Simulation summary

CoMgY₂ in P4/mmm was studied in r2SCAN, where its Y magnetic moment equals -0.12 μB, its Mg magnetic moment equals 0.07 μB and its Co magnetic moment equals 1.58 μB.

Within r2SCAN, RhNi₂Hf in P4/mmm is found to have a Hf magnetic moment of -0.07 μB, a Ni magnetic moment of 0.37 μB and a Rh magnetic moment of 0.17 μB.